At the r2SCAN level, Ca3TlO [Pm-3m] shows a cell volume of 113.9 Å³ and a number of formula units Z of 1.
According to r2SCAN, orthorhombic AgLaNZr [Cmcm] has a cell volume (16 atoms) of 314.3 Å³ and a volume per atom of 19.64 Å³.
At the PBEsol level, filled β-cristobalite-type CsN2Ta shows a cell volume (32 atoms) of 697.5 Å³.
At the SevenNet-l3i5+D3(BJ) (machine-learned potential) level, monoclinic CGe2O6 [C2] shows a cell volume of 204.1 Å³ and a number of formula units Z of 2.
According to r2SCAN+U, monoclinic CrF7Pb2 [P2_1/c] has a cell volume (Z = 4) of 583.2 Å³.
At the HISS+SOC level, trigonal C2TaTi3Zn2 [P3m1] shows a cell volume of 109.5 Å³ and a number of atoms in the cell of 8.
According to PET-OMAD-S (machine-learned potential), tetragonal CdSe2Zn [P-4m2] has a cell volume of 100.5 Å³ and a number of formula units Z of 1.
At the HSE06+D3 level, monoclinic ordered InSBr0.5I0.5 [Cm] shows a cell volume (12 atoms) of 379.5 Å³.